DFT results

* monoclinic Rb<sub>2</sub>(SH)Br (P2<sub>1</sub>/m): r2SCAN+rVV10 field gradient Vzz (H) 2.29 ×10²¹ V/m², field gradient's asymmetry (H) 0.01, quadrupole coupling size (H) 0.158 MHz, highest NQR line (H) 0.119 MHz, field gradient Vzz (S) 20.1 ×10²¹ V/m², field gradient's asymmetry (S) 0.02
* cobaltite (CoAsS), (100) surface, nonmagnetic calculation: r2SCAN meta-GGA surface energy 1.19 J/m2